Crystal  Symmetry  Theory  Remark  Result
RbTl2Al3F12  R-3m  r2SCAN  -  calculated minimum vertical band gap in the presence of SOC 5.84 eV
amorphous Hf61Nb34Si5 oxide  -  r2SCAN+rVV10  a learned potential made the glass; this method failed its lab check; its conductivities tend to be low  Allen–Feldman thermal conductivity κ_AF at room temperature 0.753 W/(m K); thermal diffusivity (300 K) 0.321 mm²/s
Na2Mn3O7  P-1  r2SCAN+U  -  onset of opposite-spin states below the top of the valence band 0.57 eV; CBM offset between the two spin channels 0.48 eV
Ag3V4O12  P1  r2SCAN  -  elastic constant C44 24.9 GPa; elastic constant C55 25.2 GPa; elastic constant C66 13.7 GPa; elastic constant C14 -19.7 GPa; elastic constant C15 8.7 GPa; elastic constant C16 -9.1 GPa